Simulation summary

With r2SCAN meta-GGA, we obtain for tetragonal Ge₅C₃ (I4̄2m, #121) a Debye temperature Θ_D from the average sound velocity of 600.8 K.